DFT results

compound; symmetry; method; result
NaPb2LaI8; P2/m; r2SCAN+rVV10; "unit cell volume (12 atoms) 517.2 Å³; volume per atom 43.10 Å³"
ordered SnHg0.5Zn1.5Te3; P3m1; MACE-MPA-0 (machine-learned potential); "unit cell volume 428.0 Å³; number of atoms in the cell 12; volume per atom 35.67 Å³"